With GGA-PBEsol, we obtain for CdHgC4N4Se3S in P1 a minimum optical phonon frequency ω_min at the Γ point (imaginary modes negative) of 34.97 1/cm.

Calculations on a Ni substitutional on Mg in tetragonal Ba2MgGe2O7 in P-42_1m (in the growth that favours it most) with r2SCAN with HSE06 band edges yield a defect formation energy at the valence band maximum (q = +2) of -2.05 eV, a defect formation energy at the valence band maximum (q = +1) of -1.74 eV, a defect formation energy at the valence band maximum (q = -1) of 5.76 eV and a defect formation energy at the valence band maximum (q = -2) of 11.19 eV.

With r2SCAN meta-GGA, we obtain for Nb2VB2 in P4/mbm a theoretical electronic band gap of 0.00 eV.

With r2SCAN meta-GGA, we obtain for tetragonal Y3Al2 in I4/mcm an average volume per atom of 26.5 A^3/atom.